According to HSE06 hybrid DFT, rhombohedral CoSbS2 [R-3m] has a theoretical band gap with spin-orbit coupling of 0.00 eV.

At the r2SCAN meta-GGA level, orthorhombic Sb3O7 [Imma] shows a theoretical band gap with spin-orbit coupling of 0.00 eV.

At the HSE06 hybrid DFT level, a disordered solid solution of BaZr0.2Si0.8(PO4)2 [C2/m] shows a theoretical band gap with spin-orbit coupling of 6.31 eV.

At the r2SCAN meta-GGA level, BaPdPtGe2 [I-4m2] shows a theoretical band gap with spin-orbit coupling of 0.00 eV.

According to HSE06 hybrid DFT, tetragonal RbTlBr2Cl [I4/mcm] has a theoretical band gap with spin-orbit coupling of 0.00 eV.

At the r2SCAN meta-GGA level, orthorhombic Al2GeO5 [Cmcm] (temperature: 300, carriers: holes, doping: 19) shows a theoretical band gap with spin-orbit coupling of 4.88 eV.

According to r2SCAN meta-GGA, MgAu5 [P-62m] has a theoretical band gap with spin-orbit coupling of 0.00 eV.

At the HSE06 hybrid DFT level, Sr3La4Te8 [C2/m] shows a theoretical band gap with spin-orbit coupling of 0.00 eV.

At the HSE06 hybrid DFT level, trigonal Hf2CoCuGe2 [P3m1] shows a theoretical band gap with spin-orbit coupling of 0.00 eV.

At the r2SCAN meta-GGA level, rhombohedral SrMg2Au2Sn2 [R-3m] shows a theoretical band gap with spin-orbit coupling of 0.00 eV.

According to r2SCAN meta-GGA, orthorhombic Sc2PtP [Amm2] has a theoretical band gap with spin-orbit coupling of 0.00 eV.

At the r2SCAN meta-GGA level, tetragonal BaCoCm2S5 [I4/mcm] shows a theoretical band gap with spin-orbit coupling of 0.67 eV.

According to r2SCAN meta-GGA, tetragonal Ta6Mo [I4/mmm] has a theoretical band gap with spin-orbit coupling of 0.00 eV.

According to r2SCAN meta-GGA, Fe2IrZn [P4/mmm] has a theoretical band gap with spin-orbit coupling of 0.00 eV.

At the r2SCAN+rVV10 level, Cs2TlCu2Cl6 [C2/m] shows a theoretical band gap with spin-orbit coupling of 0.00 eV.

At the r2SCAN+rVV10 level, monoclinic UTiSe4 [P2/m] shows a theoretical band gap with spin-orbit coupling of 0.00 eV.

According to HSE06 hybrid DFT, monoclinic BaSr3Mg8N8 [P2/m] has a theoretical band gap with spin-orbit coupling of 2.62 eV.

At the r2SCAN meta-GGA level, Rh6IrAl [P4/mmm] shows a theoretical band gap with spin-orbit coupling of 0.00 eV.

According to HSE06 hybrid DFT, BiSnSe3 [P21/m] has a theoretical band gap with spin-orbit coupling of 0.00 eV.

According to HSE06 hybrid DFT, rhombohedral Au4SnP10 [R3m] has a theoretical band gap with spin-orbit coupling of 0.00 eV.

At the r2SCAN+rVV10 level, rhombohedral PaOICl [R3m] shows a theoretical band gap with spin-orbit coupling of 0.00 eV.

At the r2SCAN meta-GGA level, orthorhombic Tb3Ir2Ge3 [Cmcm] (remark: 4f levels left out) shows a theoretical band gap with spin-orbit coupling of 0.00 eV.

According to r2SCAN meta-GGA, cubic Hf3Sn [Pm-3m] has a theoretical band gap with spin-orbit coupling of 0.00 eV.

According to r2SCAN+rVV10, AgHgBr6 [P-1] has a theoretical band gap with spin-orbit coupling of 0.00 eV.